Calculations on orthorhombic Co$_{2}$Pt$_{3}$ (Fmmm) with PBEsol+DMFT yield a Sommerfeld constant of 95.90 mJ/(mol K²).
Calculations on orthorhombic Hf$_{3}$ZrV$_{4}$Sn$_{4}$ (Amm2) with PBEsol+DMFT yield a Sommerfeld constant of 24.71 mJ/(mol K²).